* Na2Cu2ThS4 in C2/m: r²SCAN shifted to the HSE06 gap calculated offset of the absorption onset above the band gap 0.59 eV, direct absorption onset at α = 10 μm⁻¹ 3.37 eV, coefficient of direct absorption for 589 nm light 0.19 per μm, η_max of an ideal 0.5 μm thick solar cell (direct transitions only) 12.0 %
* orthorhombic Fr3 O4 Tc1 in Pmn2₁: r²SCAN+rVV10 shifted to the HSE06 gap calculated offset of the absorption onset above the band gap 0.37 eV, direct absorption onset at α = 10 μm⁻¹ 3.20 eV, coefficient of direct absorption for 589 nm light 1.6 per μm, η_max of an ideal 0.5 μm thick solar cell (direct transitions only) 20.6 %
* orthorhombic Cl6 Rb2 V1 in Immm: r²SCAN+U+rVV10 shifted to the HSE06 gap calculated offset of the absorption onset above the band gap 0.38 eV, direct absorption onset at α = 10 μm⁻¹ 3.22 eV, coefficient of direct absorption for 589 nm light 0.00 per μm, η_max of an ideal 0.5 μm thick solar cell (direct transitions only) 6.3 %
* monoclinic Bi4 Mg1 O9 in P2/c: r²SCAN shifted to the HSE06 gap calculated offset of the absorption onset above the band gap 0.19 eV, direct absorption onset at α = 10 μm⁻¹ 2.91 eV, coefficient of direct absorption for 589 nm light 0.00 per μm, η_max of an ideal 0.5 μm thick solar cell (direct transitions only) 9.7 %
* monoclinic Ca3 Hf1 P6 Th2 in C2/m: r²SCAN shifted to the HSE06 gap calculated offset of the absorption onset above the band gap 0.63 eV, direct absorption onset at α = 10 μm⁻¹ 1.38 eV, coefficient of direct absorption for 589 nm light 27 per μm, η_max of an ideal 0.5 μm thick solar cell (direct transitions only) 8.8 %
* rhombohedral Ag1 Rh1 S2 in R3m: r²SCAN shifted to the HSE06 gap calculated offset of the absorption onset above the band gap 0.21 eV, direct absorption onset at α = 10 μm⁻¹ 1.94 eV, coefficient of direct absorption for 589 nm light 25 per μm, η_max of an ideal 0.5 μm thick solar cell (direct transitions only) 22.8 %
* orthorhombic Au1 Li7 N2 in Cmmm: r²SCAN shifted to the HSE06 gap calculated offset of the absorption onset above the band gap 0.03 eV, direct absorption onset at α = 10 μm⁻¹ 1.35 eV, coefficient of direct absorption for 589 nm light 25 per μm, η_max of an ideal 0.5 μm thick solar cell (direct transitions only) 5.7 %
* BiInSe in Pnma: r²SCAN shifted to the HSE06 gap + spin-orbit coupling calculated offset of the absorption onset above the band gap 0.15 eV, direct absorption onset at α = 10 μm⁻¹ 1.08 eV, coefficient of direct absorption for 589 nm light 28 per μm, η_max of an ideal 0.5 μm thick solar cell (direct transitions only) 16.1 %
* Cs3Au2Br in P4/mmm: r²SCAN shifted to the HSE06 gap + spin-orbit coupling calculated offset of the absorption onset above the band gap 0.34 eV, direct absorption onset at α = 10 μm⁻¹ 2.73 eV, coefficient of direct absorption for 589 nm light 0.00 per μm, η_max of an ideal 0.5 μm thick solar cell (direct transitions only) 13.6 %
* monoclinic Na3 O4 Pt1 in P2/c: r²SCAN shifted to the HSE06 gap calculated offset of the absorption onset above the band gap 0.03 eV, direct absorption onset at α = 10 μm⁻¹ 1.50 eV, η_max of an ideal 0.5 μm thick solar cell (direct transitions only) 31.1 %
* TlAgF5 in Immm: r²SCAN shifted to the HSE06 gap calculated offset of the absorption onset above the band gap 0.46 eV, direct absorption onset at α = 10 μm⁻¹ 2.76 eV, coefficient of direct absorption for 589 nm light 0.00 per μm, η_max of an ideal 0.5 μm thick solar cell (direct transitions only) 6.8 %
* orthorhombic Ga3 Na8 P6 Rb1 in Pnma: r²SCAN shifted to the HSE06 gap calculated offset of the absorption onset above the band gap 0.27 eV, coefficient of direct absorption for 589 nm light 8.8 per μm, η_max of an ideal 0.5 μm thick solar cell (direct transitions only) 23.3 %
* GeSi in Pmma: r²SCAN shifted to the HSE06 gap calculated offset of the absorption onset above the band gap 1.16 eV, direct absorption onset at α = 10 μm⁻¹ 2.71 eV, coefficient of direct absorption for 589 nm light 1.3 per μm, η_max of an ideal 0.5 μm thick solar cell (direct transitions only) 13.1 %
* monoclinic Bi1 Na2 Np1 O6 in P2₁/c: r²SCAN shifted to the HSE06 gap calculated offset of the absorption onset above the band gap 0.77 eV, direct absorption onset at α = 10 μm⁻¹ 2.85 eV, coefficient of direct absorption for 589 nm light 0.25 per μm, η_max of an ideal 0.5 μm thick solar cell (direct transitions only) 9.7 %
* monoclinic Cu2 F6 H3 in C2/c: r²SCAN shifted to the HSE06 gap calculated offset of the absorption onset above the band gap 0.03 eV, direct absorption onset at α = 10 μm⁻¹ 0.68 eV, coefficient of direct absorption for 589 nm light 0.44 per μm
* monoclinic scandium(III) selenide (Sc₂Se₃) in P2₁/m: r²SCAN+rVV10 shifted to the HSE06 gap calculated offset of the absorption onset above the band gap 0.36 eV, direct absorption onset at α = 10 μm⁻¹ 2.54 eV, coefficient of direct absorption for 589 nm light 0.95 per μm, η_max of an ideal 0.5 μm thick solar cell (direct transitions only) 17.8 %